Computed values

| Crystal | Space group | Case | Theory | Remark | Result |
|---|---|---|---|---|---|
| EuZnIO₆ | P312, trigonal | - | r²SCAN | - | average net Bader charge per Eu atom 2.21 e; average net Bader charge per Zn atom 1.40 e; average net Bader charge per I atom 3.67 e; average net Bader charge per O atom -1.21 e |
| Al10Si2O19 | Pm | electrons | HSE06+SOC | - | Seebeck coefficient S at room temperature and doping concentration 1e+18 cm⁻³ -431 μV/K; Seebeck coefficient S at room temperature and doping concentration 1e+19 cm⁻³ -239 μV/K; Seebeck coefficient S at room temperature and doping concentration 1e+20 cm⁻³ -81 μV/K |
| K2Na4Co2O5 | P42/mnm | - | r2SCAN+U | has imaginary modes; without LO-TO splitting | top zone-centre optical mode 698 cm⁻¹ |
| Ba₂AgO | P2₁/c, monoclinic | - | r2SCAN+rVV10 | - | EFG Vzz (Ag) 7.09 ×10²¹ V/m²; Ag-site field-gradient asymmetry parameter 0.60; EFG Vzz (O) -0.68 ×10²¹ V/m²; O-site field-gradient asymmetry parameter 0.88; absolute value of the nuclear quadrupole coupling constant of oxygen 0.418 MHz; highest NQR transition frequency for O 0.113 MHz |
| TlGa₃(BO₃)₄ | P2/c, monoclinic | - | r2SCAN+rVV10 | - | density 5.85 g/cm³; decomposition energy (negative if stable) 39 meV per atom; cohesive energy Ec 5.75 eV per atom |
| PtV4S8 | P63/mmc | - | r²SCAN | - | ρλ product along the least favorable axis 40.4 ×10⁻¹⁶ Ω m² |
| C20H14Cl2 | P21/c | - | r2SCAN+rVV10 | - | average volume per atom 10.0 Å3/atom |
| LaSn₃(100) (Pm3̄m) on a Cu₃NbS₄(100) (P4̄3m) substrate | - | - | r2SCAN+rVV10 | - | minimum interfacial distance 2.55 angstrom |
| IrSbP | P21/c | at 300 K | r²SCAN | - | cubic anharmonic force as a percentage of the harmonic force at classical thermal displacements 12; 4ph percentage of the scattering rate of heat-carrying modes 3; percentage contribution of tunneling to thermal conductivity 0.00 |
| La₆Pt₅Au | C2/m, monoclinic | - | r²SCAN | - | calculated band gap including spin-orbit coupling 0.00 eV |
| Ni2Pt6Al | C2/m | - | r²SCAN | - | average net Bader charge per Ni atom 0.44 e; average net Bader charge per Pt atom -0.52 e; average net Bader charge per Al atom 2.21 e |
| C18H4F10O6 | Aea2 | - | r2SCAN+rVV10 | - | 2p orbital population per F atom (occupied states) 5.2; fluorine 2p band centre (filled states only, valence band top at zero) -5.98 eV |
| Lu2Si2S7 | C2/m | - | N12 | - | calculated band gap Eg 1.70 eV |
| sulvanite-type copper niobium sulfide | - | - | RPBE | - | ΔEf -0.60 eV per atom |
| BaNp(PO₄)₂ | C2/c, monoclinic | - | r2SCAN+U | - | net spin moment 0.00 Bohr magnetons per atom |
| Ag₂RuF₈ | C2/m, monoclinic | - | r²SCAN | - | highest spin moment in any atom-centred sphere 1.59 μB |
| CaNi2Zn3 | P6/mmm | - | r²SCAN | - | ΔEf -0.29 eV per atom |
| NbMn4Ru | F-43m | - | r²SCAN | - | DOS at EF 0.93 per eV per atom |
| SrPd₄Zn₆ | P6̄m2, hexagonal | - | r²SCAN | - | free-carrier plasma frequency 5.94 eV; rms electron group velocity at EF 7.77 ×10⁵ m/s; product of electrical resistivity ρ and carrier mean free path λ 11.3 ×10⁻¹⁶ Ω m²; minimum plasma frequency 5.56 eV; largest principal value of ωp 6.63 eV; resistivity scaling figure of merit ρλ for the best axis 9.87 ×10⁻¹⁶ Ω m² |
| CsZr₂(AsO₄)₃ | R3̄c, rhombohedral | - | r²SCAN | - | 5p orbital population per Cs atom (occupied states) 6.0; cesium 5p band centre (filled states only, valence band top at zero) -5.48 eV; 4d orbital population per Zr atom (occupied states) 1.7; zirconium 4d band centre (filled states only, valence band top at zero) -3.14 eV; 4s orbital population per As atom (occupied states) 0.5; arsenic 4s band centre (filled states only, valence band top at zero) -8.08 eV |
| Li₄Y₃ThS₈ | R3̄m, rhombohedral | - | r²SCAN | - | unscreened Drude plasma frequency ħω_p 2.34 eV; smallest eigenvalue of the unscreened plasma frequency tensor 2.17 eV; lowest plasmon energy ħω_pl 0.95 eV; interband transition threshold 1.37 eV; optical transparency window width ΔE above the plasmon 0.41 eV; solar absorptance αs (opaque) 80 % |
| CrCoNiRh | Pmmm | - | r²SCAN | - | optical dielectric constant (real part, 633 nm) -6.3; Im(ε) at 633 nm 47 |
| Sr₂Au₄Ga₃Bi | P4̄m2, tetragonal | - | r²SCAN | - | imaginary dielectric function ε2 (interband only) at 3 eV 9.6; imaginary dielectric function ε2 (interband only) at 5 eV 6.0 |
| CaMgZn₂Ga₂ | P3̄m1, trigonal | - | r²SCAN | - | ρλ product along the least favorable axis 16.3 ×10⁻¹⁶ Ω m² |